Calculated properties

Crystal, Space group, System, Functional, Remark, Result, measured
Ba2AlTaO6, Fm-3m, "temperature: 300, grain: 20", "Boltzmann equation in PET-MAD, on a structure that the potential relaxed and DFT didn't", -, "directionally averaged lattice contribution to the thermal conductivity at 300 K (MLFF + BTE) 9.38 W/mK; lattice thermal conductivity along the most conductive direction at 300 K from the Boltzmann transport equation with a machine-learned potential 9.38 W/mK; lattice thermal conductivity along the least conductive direction at 300 K (BTE, machine-learned potential) 9.38 W/mK; ratio of κL along the most conductive direction to that along the least conductive at 300 K (Boltzmann transport, ML interatomic potential) 1.00; orientation-averaged phonon thermal conductivity at 300 K excluding phonon-isotope scattering (BTE with MLIP force constants) 9.43 W/mK; mode-averaged relative phonon linewidth ⟨Γ/ω⟩ (MLFF + BTE, 300 K) 1.7 %", -
AlIn7P6As2, C2, -, PBE, -, V/N 26.4 Å³/atom, -
ThZrN₂, R3̄m, -, r²SCAN, -, V/N 14.3 Å³/atom, -
"1.4 µm of Al3InP4, doped to 3e16 cm⁻³", -, -, diode avalanche simulation with ionisation coefficients from HSE06-matched PBE bands and PBE phonons, -, breakdown voltage VB 72.5 V, -
InPo, Pm3̄m, -, r2SCAN+rVV10, -, magnetic moment per atom 0.00 μ_B/atom, -
AlVI₆, C2/m, -, r2SCAN+rVV10, -, V/N 38.3 Å³/atom, -
Na2TlBi, Fm-3m, -, r²SCAN, -, ε(0) 351.9, -
L12 Ni₃Ge, -, at 8 GPa, PBEsol, -, lowest ω_opt(Γ) (< 0 if imaginary) 185.6 cm^-1, -
ZrBe₂As, P4/nmm, -, r²SCAN, -, crystal density 5.15 g/cm^3; cohesive energy Ec 4.13 eV atom⁻¹; N(EF) 0.375 per eV per atom, -
L10 PdAu, P4/mmm, -, PBEsol, -, bulk modulus 193 GPa, -
L10 AuCu, -, "+1.5% biaxial strain in the (001) plane, other dimensions held", EAM (force field), -, strain energy 5.733 meV atom⁻¹; average in-plane stress (tensile positive) 4.144 GPa, -
LiPaP2, I41/amd, -, "r2SCAN, of the electrons alone, at long wavelengths", -, refractive index anisotropy (Δn) 0.446; refr. index 3.804, -
Cs₂Zn₁₀P₃Br₁₃, Cm, -, r2SCAN+rVV10, -, crystal density 4.28 g/cm^3; energy above the lowest-energy combination of other phases 7 meV atom⁻¹; cohesive energy Ec 2.70 eV atom⁻¹, -
CaPtO₂, C2/m, "temperature: 300, grain: 20", Boltzmann equation in PET-MAD (on a structure that the potential relaxed and DFT didn't), -, "MFP below which phonons contribute 50% of κ_lat at 300 K (ML potential, BTE) 47.4 nm; mean LTC in 20 nm grains at 300 K from Boltzmann transport calculations using a machine-learned force field 7.3 W/mK", -
Ir2RhAg, P3m1, -, r²SCAN, -, V/N 14.8 Å³/atom, -
rock-salt rubidium bromide, -, -, PBEsol, -, arithmetic mean of the Voigt and Reuss shear moduli 6.96 GPa; E_Hill 17.90 GPa; C11 33.70 GPa; C12 4.16 GPa; C44 3.97 GPa, "shear modulus 6.5 GPa (298 K, Hill average of single-crystal elastic constants, ultrasonic), Young's modulus 16.71 GPa (NaCl structure, polycrystal, 298 K, Voigt-Reuss-Hill average of single-crystal constants, from single-crystal elastic constants), C11 31.52 GPa (cubic, single crystal, 300 K), C12 4.8 GPa (single crystal), C44 3.8 GPa (295 K)"
TiTcSb, I4/mmm, -, linear response in r2SCAN, -, electron-phonon coupling constant λ 0.58, -
Pt₂CuAl, I4̄m2, -, PBEsol, -, formation enthalpy -0.55 eV atom⁻¹, -
dihafnium selenide, P6₃/mmc, -, PBEsol, -, ratio of the largest to the smallest principal resistivity 2.99; phonon-limited resistivity along the most conductive direction at 300 K 43.98 μΩ cm; ρ(300 K) for 8 nm × 8 nm wire 65.1 μΩ cm; electron mean free time in the Drude model at 300 K 14.3 fs; DFT-PBEsol intraband plasma frequency 2.46 eV; ρph(77 K) from Ziman's resistivity formula 10.88 μΩ cm, -
Lu₃RuAl₅, P6̄2m, -, r²SCAN, -, crystal density 7.26 g/cm^3; cohesive energy Ec 4.71 eV atom⁻¹; N(EF) 0.446 per eV per atom, -
BaPt2Cd2, I4/mmm, -, r2SCAN+rVV10, -, formation enthalpy -0.63 eV atom⁻¹, -
zirconium mononitride, P6₃/mmc, -, PBEsol, -, ρλ figure of merit for c-axis transport 5.980 10⁻¹⁶ Ω m², -
LuCrC₂, Pnma, -, "a learned potential, Reuss's bound at 300 K, on a structure that the potential relaxed and DFT didn't", -, Reuss bulk modulus at 300 K from a machine-learning interatomic potential 203.8 GPa, -
SnGeS₂, Pmc2₁, "ultrathin sheet, 2 layers", LDA, -, cleavage energy Ecl 0.57 J/m², -
tavorite FeSO₄F, C2/c, -, PBE0, not the ground state, calculated bandgap 4.17 eV, -
BeGeF₄, P2₁/m, -, a fit to the RPA's screening (on r2SCAN's bands), -, inverse screening length 1.32 Å⁻¹, -
TbAu₄Cd₃, Im3̄m, -, r²SCAN, -, crystal density 13.21 g/cm^3; energy above the lowest-energy combination of other phases 128 meV atom⁻¹; N(EF) 0.37 per eV per atom, -
β-cobalt aluminide, -, +2% uniaxial strain along [001], EAM (force field), -, V/N 11.0 Å³/atom, -
zinc-blende ZnS, -, +0.8% biaxial strain in the (001) plane, PBEsol on HSE06 bands + SOC, -, "isotropically averaged electron mobility μe at 300 K 453.4 cm² V⁻¹ s⁻¹; average electron mobility in the strained plane at 300 K 453.9 cm² V⁻¹ s⁻¹; μe,⊥(300 K) along the strain-plane normal 452.5 cm² V⁻¹ s⁻¹; Tr(μh)/3 at T = 300 K 52.14 cm² V⁻¹ s⁻¹; mean in-plane hole mobility at 300 K (plane of strain) 49.27 cm² V⁻¹ s⁻¹; 300 K hole mobility in the direction normal to the strained plane 57.88 cm² V⁻¹ s⁻¹", "ZnS (cubic, -43m, F-43m): electron mobility 165 cm²/(V s) (300 K, undoped); unstrained ZnS (β, zincblende, F-43m): hole mobility 10 cm²/(V s)"
GaAl₄P₅, Imm2, +0.5% uniaxial strain along [010], r²SCAN, -, longest Ga–X distance (X = first-shell neighbor) 2.372 angstrom, -
UAu2, P6/mmm, -, r²SCAN, -, formation enthalpy -0.48 eV atom⁻¹, -
Ga₂AlP₂Sb, -, "(112̄0) thin film, about 8 Å thick (on the ordered crystal's own axes), with As for the outermost Sb", TPSS, -, calculated bandgap 1.03 eV, -